First-principles data

1. Cd4SSe2Te [Amm2, #38], In incorporated on the Cd sublattice (In_Cd) (next to 2 S and 2 Se), x_In = 6.25%: DFT-r2SCAN lattice constant a 4.387 Å, lattice constant b 8.770 Å, lattice constant c 12.40 Å, mean distance from the doped site to its 4 nearest neighbours 2.708 Å, change in volume per atom 1.014 %
2. half-Heusler ThNiSn, hole carriers: HSE06 with spin–orbit coupling Seebeck coefficient at 600 K (doping 1e+18 per cm³) -5 μV/K, Seebeck coefficient at 600 K (doping 1e+19 per cm³) 114 μV/K, Seebeck coefficient at 600 K (doping 1e+20 per cm³) 156 μV/K, Seebeck coefficient at 600 K (doping 1e+21 per cm³) 83 μV/K
3. Ag4Zn5Ga [P4/mmm, #123]: DFT-r2SCAN permittivity at 633 nm (ε1) -29, permittivity at 633 nm (ε2) 15
4. Rb3Bi2Br9 [P2_1/c, #14]: r²SCAN+rVV10 energy above hull 0.0 meV/atom, cohesive energy 2.87 eV/atom, density 4.53 g/cm³, formation energy with spin-orbit coupling -1.320 eV/atom; vs experiment: Rb3Bi2Br9 (phase not stated): density = 4.51 g/cm³ (single crystal)
5. Lu15YO24 [C2, #5]: DFT-r2SCAN energy of formation -3.9 eV/atom
6. BeZnGe2As4 [I-42m]: DFT-r2SCAN (remark: without spin-orbit coupling) calculated band gap 0.1 eV
7. YGa2Si2 [P-3m1, #164]: AM05 energy of formation -0.4 eV/atom
8. LaCrO4 [I41/amd]: r²SCAN+U electrons per atom (filled shells, La 5d) 1.1, band centre from the valence band top (filled shells, La 5d) -4.57 eV, electrons per atom (filled shells, La 4f) 0.2, band centre from the valence band top (filled shells, La 4f) -3.59 eV, electrons per atom (filled shells, Cr 3d) 3.9, band centre from the valence band top (filled shells, Cr 3d) -5.00 eV
9. LaNiPdSbAs [P4/nmm]: DFT-r2SCAN absorption of a small sphere in water (400 to 700 nm) 17 μm²/μm³, absorption of a small sphere in water (700 to 1350 nm) 7.4 μm²/μm³
10. SrAg2RuF8 [P2/m, #10]: DFT-r2SCAN rms displacement at 298 K (Ru, a) 0.097 Å, rms displacement at 298 K (Ru, b) 0.084 Å, rms displacement at 298 K (Ru, c) 0.105 Å, rms displacement at 298 K (F, a) 0.141 Å, rms displacement at 298 K (F, b) 0.127 Å, rms displacement at 298 K (F, c) 0.135 Å
11. CeNi9Si2 [I4_1/amd, #141]: DFT-r2SCAN permittivity at 633 nm (ε1) -11, permittivity at 633 nm (ε2) 26
12. CaAg [Cmcm, #63], in the YAg lattice: DFT-r2SCAN (remark: without LO-TO splitting) top optical phonon 202 cm-1
13. Ga6PSb5 [Pm, #6], Ge incorporated on the Ga sublattice (Ge_Ga) (site 2 of 6), 1/12 substitution: r²SCAN+SOC density of states within about 0.4 eV of the Fermi level 0.079 states/eV per atom
14. calcium metavanadate (CaV2O6) [C2/m, #12], interstitial H (H_i): DFT-HSE06 transition level above valence band (+1/0) 2.59 eV, transition level below conduction band (+1/0) 1.92 eV
15. R-Nb2O5 [C2/m]: GW (G0W0 from r²SCAN) calculated least direct gap 4.73 eV, quasiparticle weight at valence top 0.74, quasiparticle weight at conduction bottom 0.79, calculated band gap with spin-orbit coupling 4.09 eV, calculated least direct gap with spin-orbit coupling 4.73 eV; vs experiment: Nb2O5 (orthorhombic, Pbam): band gap = 3.5 eV; Nb2O5 (phase not stated): band gap = 3.4 eV (n-type)
16. Nb8Ni [I4/mmm, #139]: MACE-MPA-0 (machine-learned potential) elastic constant C44 22.20 GPa, Poisson's ratio (Hill average) 0.413, longitudinal speed of sound in a polycrystal 5.191 km/s, transverse speed of sound in a polycrystal 1.993 km/s, elastic Debye temperature 259.9 K
17. BaGaAl [C2]: DFT-r2SCAN electrons per atom (filled shells, Al 3p) 2.5, band centre from the Fermi level (filled shells, Al 3p) -2.48 eV
18. Tl2PdCl4 [P4/mmm], at 300 K: r²SCAN+rVV10 lattice thermal conductivity 0.56 W/(m K), isotopically pure lattice thermal conductivity 0.56 W/(m K), lattice thermal conductivity in 100 nm grains 0.46 W/(m K), lattice thermal diffusivity 0.42 mm²/s, isochoric heat capacity 1.33 MJ/(m³ K), heat capacity weighted anharmonic linewidth percent of frequency 6.9
19. CaPd6In6 [Immm, #71]: DFT-r2SCAN reflectance (450 nm) 52 %, reflectance (550 nm) 64 %, reflectance (633 nm) 65 %, reflectance (650 nm) 64 %
20. Ra2EuUO6 [P2_1/c, #14]: DFT-r2SCAN energy of formation -3.3 eV/atom
21. Ba2Sc2Bi2S [I4/mmm, #139]: r²SCAN+rVV10 quadrupole coupling size (Sc) 28.9 MHz, highest NQR line (Sc) 6.08 MHz, field gradient Vzz (Bi) 0.62 ×10²¹ V/m², field gradient's asymmetry (Bi) 0.00, quadrupole coupling size (Bi) 6.34 MHz, highest NQR line (Bi) 1.06 MHz
22. Pt3RhCu2Al6 [I4mm]: DFT-PBEsol volume 14 Å³/atom
23. Ni2PtS4 [Imma, #74]: DFT-r2SCAN spin polarisation at Fermi level 98 %
24. Fm-3m Pt(100)/R-3m NaRhO2(10-14) interface: r²SCAN+rVV10 shortest distance across 2.12 Å, interface dipole 1.97 eV
25. AgSbF6 [Ia-3], Ag and Sb on each other's sites, charge: 0: DFT-r2SCAN (remark: ends as another defect, in which an exchanged atom lies far from the site that it was given) energy to exchange two nearby atoms 3.83 eV
26. Ti4Ga5Al [P4/m]: DFT-r2SCAN mean interband ε2 from 800 to 2500 nm 31
27. CuScHfSe4 [Imma, #74], Sc on the Cu site (Sc_Cu): DFT-HSE06 (remark: further charges may be stable) transition level above valence band (+2/+1) 0.57 eV, transition level below conduction band (+2/+1) 0.02 eV, transition level above valence band (+1/0) 0.59 eV, transition level below conduction band (+1/0) 0.00 eV
28. YAgZn11 [C2/m, #12]: DFT-r2SCAN mean Bader basin volume (Y) 16.3 Å³, mean Bader basin volume (Ag) 18.3 Å³, mean Bader basin volume (Zn) 15.2 Å³
29. MgZnO2 [Pmc2_1, #26], conduction-band electrons: HSE06 with spin–orbit coupling highest power factor over relaxation time (300 K) 2.3 ×10¹⁰ W/(m K² s), highest power factor over relaxation time (600 K) 6.5 ×10¹⁰ W/(m K² s), highest power factor over relaxation time (900 K) 12 ×10¹⁰ W/(m K² s)
30. YScAl2N4 [C2/m, #12], under biaxial strain of +2.4% in the (010) plane: DFT-r2SCAN volume 11 Å³/atom
31. rutile (titanium(IV) oxide), vacant Ti site complexed with interstitial H (Va_Ti–H_i): DFT-r2SCAN (remark: sensitive to the host's soft mode; the host may rearrange around v_Ti–H_i(+1); the host may rearrange around v_Ti–H_i(0)) metastable transition level above valence band (+1/0) 0.52 eV
32. C15H14BrNO [P1, #1]: r²SCAN+rVV10 mean Bader basin volume (C) 10.2 Å³, mean Bader basin volume (H) 6.4 Å³, mean Bader basin volume (O) 14.1 Å³, mean Bader basin volume (N) 16.8 Å³, mean Bader basin volume (Br) 37.7 Å³